Calculated properties

Hf1 Zr4 [Imma] by r2SCAN meta-GGA -> unit cell volume 460.2 Å³, number of formula units Z 4
Hg4OF2 [Cc] by r2SCAN+rVV10 -> unit cell volume (Z = 4) 523.3 Å³, volume per atom 18.69 Å³
Al2 C4 Mo3 Nb3 [P$\bar{3}$m1] by GGA-PBE -> unit cell volume (Z = 1) 155.5 Å³
Rh1 Ti1 [Pnma] by r2SCAN meta-GGA -> unit cell volume (Z = 4) 121.8 Å³, volume per atom 15.22 Å³
C4 Ru2 Ti1 W1 [Pmm2] by r2SCAN meta-GGA -> unit cell volume (Z = 1) 79.97 Å³, volume per atom 9.996 Å³
MgGa2Ge2 [I4/mmm] by r2SCAN meta-GGA -> unit cell volume 202.5 Å³, number of formula units Z 2
Ba2PdZn [R3m] by r2SCAN+rVV10 -> unit cell volume (hexagonal axes, Z = 3) 444.7 Å³, volume per atom 37.06 Å³
β-LiAl [Fd$\bar{3}$m] by GGA-PBEsol -> unit cell volume 252.6 Å³, number of formula units Z 8, volume per atom 15.79 Å³
Bi2 O2 Te1 [I4/mmm] by SevenNet-l3i5 (machine-learned potential) -> unit cell volume (Z = 2) 208.4 Å³, volume per atom 20.84 Å³
Al1 In1 Zr8 [P4/m] by r2SCAN+SOC -> unit cell volume 222.4 Å³, number of formula units Z 1
Ca8 La2 O9 Sm1 [Cmmm] by r2SCAN0 -> unit cell volume (80 atoms) 1297 Å³
Lu1 O4 P1 [P6$_2$22] by GGA-PBEsol -> unit cell volume 245.2 Å³, number of atoms in the cell 18
Al1 Bi2 Ga1 [I$\bar{4}$2d] by PET-MAD-S 1.6 (machine-learned potential) -> unit cell volume 516.2 Å³, number of formula units Z 4
Cu3 Mo1 O3 [P2$_1$/m] by r2SCAN meta-GGA -> unit cell volume 879.2 Å³, number of formula units Z 10
Ca2 Cu3 O5 [Cmmm] by r2SCAN meta-GGA -> unit cell volume 236.0 Å³, number of formula units Z 2
Cl2 I1 Li1 [R$\bar{3}$m] by SCAN -> unit cell volume (hexagonal axes) 392.0 Å³, number of formula units Z 3
Ca1 F6 Ga1 Li1 [P312] by HSE06 hybrid DFT -> unit cell volume (9 atoms) 110.5 Å³, volume per atom 12.27 Å³
Cs2 I6 Pd1 [I4/mmm] by MACE-MPA-0 (machine-learned potential) -> unit cell volume 810.1 Å³, number of formula units Z 2, volume per atom 45.00 Å³
Sr2PbI6 [C2/m] by r2SCAN+rVV10 -> unit cell volume (18 atoms) 800.8 Å³
Ni1 O2 Ra1 [Cmcm] by r2SCAN+U -> unit cell volume (16 atoms) 267.5 Å³, volume per atom 16.72 Å³
Al1 As2 Bi1 In2 [Imm2] by BEEF-vdW -> unit cell volume (Z = 2) 375.3 Å³
wurtz-stannite Cu$_2$HgSiSe$_4$ by HSE06 hybrid DFT -> unit cell volume (Z = 2) 365.3 Å³
Sb1 Te4 Tl2 U1 [P2/m] by r2SCAN+rVV10 -> unit cell volume 279.2 Å³, number of formula units Z 1
Ca1 N1 O1 Y1 [P4/mmm] by DFT-LDA -> unit cell volume (Z = 1) 54.63 Å³
Cd4 Se1 Te3 [I$\bar{4}$2m] by r2SCAN meta-GGA -> unit cell volume 536.8 Å³, number of formula units Z 2
In1 Sb3 Se2 Te4 [Pm] by PET-OMat-S+D3(BJ) (machine-learned potential) -> unit cell volume 291.7 Å³, number of formula units Z 1
vacancy-ordered double perovskite Rb$_2$SnCl$_6$ [Fm$\bar{3}$m] by r2SCAN meta-GGA -> unit cell volume 1055 Å³, number of atoms in the cell 36, volume per atom 29.30 Å³
Cl9 I3 Nb4 Te4 [P1] by r2SCAN+D4 -> unit cell volume 598.0 Å³, number of formula units Z 1
Fe5 Mn2 Pt3 [P2/m] by GGA-PBEsol (remark: doubtful) -> unit cell volume (Z = 1) 123.9 Å³
Br5 K2 Pd1 [C2/m] by r2SCAN+rVV10 -> unit cell volume 1007 Å³, number of atoms in the cell 32, volume per atom 31.46 Å³
Co1 Fe1 [Pm$\bar{3}$m] by GGA-PBEsol -> unit cell volume (Z = 1) 21.89 Å³, volume per atom 10.95 Å³
B2 Ni1 Os4 Sc2 W1 [P4/mbm] by r2SCAN meta-GGA -> unit cell volume 263.6 Å³, number of formula units Z 2, volume per atom 13.18 Å³